Computed values

We ran DFT-r2SCAN on LaFeGaAl₂ (P4/mmm, tetragonal) and found that its mean local plus induced spin moment per Fe atom is 0.98 Bohr magnetons.

When Sr₂Au₄ZnGe₃ (P4̄m2, tetragonal) is calculated with DFT-r2SCAN, the interband contribution to ε_2 at 0.5 eV is 46, the interband contribution to ε_2 at 0.75 eV is 38, the interband contribution to ε_2 at 1 eV is 26, the interband contribution to ε_2 at 1.25 eV is 20, the interband contribution to ε_2 at 1.5 eV is 17 and the interband contribution to ε_2 at 2 eV is 18.

We ran DFT-r2SCAN on MgSc₂Nb₃N₆ (C2/m, monoclinic) and found that its formation enthalpy is -1.6 eV/atom.

When Zr replacing Ta in K₃Ta₂BiO₉ (P3̄m1, trigonal) (1 in every 4 substituted) is calculated with mBEEF (remark: doubtful: the moment doesn't fit the electron count, so bands are partly filled on this k-mesh), the total magnetization of the cell is 0.541 Bohr magnetons and the highest spin moment of any atom is 0.074 Bohr magnetons.

We ran DFT-r2SCAN on a neutral C monovacancy in Ba₃Sc(CO₃)F₇ (Cmcm, orthorhombic) (carbon chemical potential at its upper limit) and found that its total moment difference (final − initial) is 0.0 Bohr magnetons.

We ran DFT-r2SCAN on Sc2GaSi (Amm2) and found that its interband contribution to ε_2 at 0.5 eV is 30, its interband contribution to ε_2 at 0.75 eV is 32, its interband contribution to ε_2 at 1 eV is 19, its interband contribution to ε_2 at 1.25 eV is 11, its interband contribution to ε_2 at 1.5 eV is 15 and its interband contribution to ε_2 at 2 eV is 13.

We ran r2SCAN+rVV10 on TlAg2BiI6 (R3) and found that its mean atomic volume is 38 Å³ per atom.

When Sr₄Se₃Te (I4/mmm, tetragonal) is calculated with DFT-r2SCAN, the mean atomic volume is 33 Å³ per atom.

We ran DFT-HSE06 on Ba₃LaSn₂O₉ (P3̄m1, trigonal) and found that its calculated energy gap for one spin direction is 4.56 eV.

When HfNiCu₄ (F4̄3m, cubic) is calculated with DFT-r2SCAN, the formation enthalpy is -0.2 eV/atom.

When AgIn₃Te₄ (P4̄m2, tetragonal) is calculated with r2SCAN+rVV10 (remark: has imaginary modes), the min. phonon freq. (imag. as negative) is -24 cm^-1.

When Fe9Te8 (Fm-3m) is calculated with DFT-r2SCAN, the mean atomic volume is 23 Å³ per atom.

We ran r2SCAN+rVV10 with HSE06 band edges on the WN(0001) (P6̄m2)/GaF₃(0001) (R3̄c) interface (remark: this method failed a lab check: a barrier's change between two metals on one substrate) and found that its electron Schottky barrier is 1.22 eV and its hole Schottky barrier is 6.54 eV.

We ran r2SCAN+rVV10 on NiB(010) (Cmcm) on a Sr₄P₂O(001) (I4/mmm) substrate (remark: this method failed a lab check: work of separation) and found that its interfacial work of separation is 1.12 J m⁻².

When Au₂CuAl (I4̄m2, tetragonal) is calculated with DFT-r2SCAN, the DOS at E_F with SOC is 0.23 per eV per atom.

We ran r2SCAN with spin–orbit coupling on AgAuTeSe3 (P21/m) (remark: The undoped crystal's own electrons and holes change the coefficient by 10 μV/K or more up to 10¹⁹ per cm³ at 300 K, up to 10²⁰ at 600 K and up to 10²⁰ at 900 K, and the second set's often at heavier doping and lower temperature too. Those values hang on the overlap, and on giving electrons and holes the same relaxation time. r2SCAN can close a real gap. HSE06 gives these bands a gap of 0.28 eV) and found that its intrinsic thermopower at 300 K with a scattering rate proportional to the density of states is -1 uV/K, its intrinsic thermopower at 600 K with a scattering rate proportional to the density of states is 6 uV/K and its intrinsic thermopower at 900 K with a scattering rate proportional to the density of states is 16 uV/K.

When WMoB₂ (Pmc2₁, orthorhombic) is calculated with DFT-r2SCAN, the free-carrier plasma frequency is 6.13 eV, the r.m.s. Fermi speed is 5.71 ×10⁵ m/s, the electrical resistivity times electron MFP is 8.49 ×10⁻¹⁶ Ω m², the lowest plasma frequency ω_p is 4.95 eV, the ħω_p (max) is 6.74 eV and the ρλ product along the best axis is 6.10 ×10⁻¹⁶ Ω m².

We ran r2SCAN with HSE06 band edges on interstitial W in Sc6WO12 (R-3) (remark: further charges may be stable) and found that its unpaired electron count at charge +6 is 0.00, its unpaired electron count at charge +4 is 0.00, its unpaired electron count at charge +3 is 1, its unpaired electron count at charge +2 is 2 and its unpaired electron count at charge 0 is 0.00.

When ZrRuZn (P-62m) is calculated with optB86b-vdW, the DOS near E_F (about ±0.2 eV) is 0.690 states/eV per atom.

When the (001) surface of ScPdSi (Pnma) (ending in Pd over Si) is calculated with DFT-r2SCAN, the vacuum work function is 4.5 eV.

We ran DFT-HSE06 on PuHCl6 (C2/c) and found that its calculated band gap is 2.1 eV.

We ran r2SCAN with HSE06 band edges on ZnO(0001) contacted by PdH (remark: this method failed its lab check) and found that its electron Schottky barrier is -0.06 eV and its hole Schottky barrier is 2.55 eV.

When TiTa5C6 (P-3m1) is calculated with DFT-PBEsol, the softest optical mode frequency at q = 0 (negative if unstable) is 80.21 cm^-1, the basal-plane resistivity due to electron-phonon scattering at 300 K is 16.99 μΩ-cm, the phonon-limited resistivity along the c axis at 300 K is 17.45 μΩ-cm, the λ_ep is 0.662 and the electron mean free path at 300 K is 4.987 nm.

We ran r2SCAN+SOC on Mg₆Bi₂N (Fm3̄m, cubic) and found that its formation enthalpy is -0.3 eV/atom.

We ran r2SCAN+rVV10 on Tc₃Te₄Cl (P1̄, triclinic) and found that its mean net atomic charge of Tc from Bader analysis is 0.37 e, its mean net atomic charge of Te from Bader analysis is -0.13 e and its mean net atomic charge of Cl from Bader analysis is -0.60 e.

When La on Hf's site next to Mg on Hf's site in HfO2 (Pca21) is calculated with DFT-HSE06, the M_tot (q = 0) is 1 Bohr magnetons, the M_tot (q = -1) is 0 Bohr magnetons and the M_tot (q = -3) is 0 Bohr magnetons.

When ZrIBr (P21/m) is calculated with r2SCAN+rVV10, the E above hull is 31 meV per atom, the cohesive energy per atom is 4.22 eV/atom, the crystal density is 5.71 g/cm^3 and the formation energy per atom including spin-orbit coupling is -1.240 eV/atom.

We ran DFT-r2SCAN on LiTh₃SbO₅ (P4/nmm, tetragonal) and found that its formation enthalpy is -3.4 eV/atom.

We ran r2SCAN+U on Cr2F5 (C2/c) and found that its mean on-site force constant Φ_ii of Cr is 340 N/m and its mean on-site force constant Φ_ii of F is 142 N/m.

We ran HSE06 with spin–orbit coupling on hole carriers in Y₂Se₃ (diyttrium triselenide) (C2/m, monoclinic) and found that its thermoelectric power at 900 K and a carrier density of 1e+18 cm⁻³ is 631 uV/K, its thermoelectric power at 900 K and a carrier density of 1e+19 cm⁻³ is 434 uV/K, its thermoelectric power at 900 K and a carrier density of 1e+20 cm⁻³ is 243 uV/K and its thermoelectric power at 900 K and a carrier density of 1e+21 cm⁻³ is 96 uV/K.

We ran DFT-r2SCAN on CaS3O10 (P21/c) and found that its ε_∞ is 2.38, its ionic dielectric constant is 3.26, its optical refractive index is 1.54, its linear birefringence is 0.019, its below-bandgap Fresnel reflectance is 0.046 and its electronic polarizability α_e is 14.5 Å³ per formula unit.

We ran r2SCAN with independent particles and HSE06's gap, where absorption reaches 1 per μm on γ-Si3N4 (Fd-3m) (remark: 1.14 eV above the gap) and found that its threshold energy hν for an absorption coefficient of 1 per micron is 5.93 eV.